## Ni7CuSi16 (Fm-3m, cubic), H_i
r²SCAN results
remark: in a cell of 24 atoms
binding energy of one added H atom: -1.57 eV
volume that one added H atom takes up: 6.6 Å³

## YNi4As (Cmmm, orthorhombic), H_i
r²SCAN results
binding energy of one added H atom: 0.25 eV
volume that one added H atom takes up: 2.9 Å³
change of the cell's net moment with one H atom added: 0.00 μB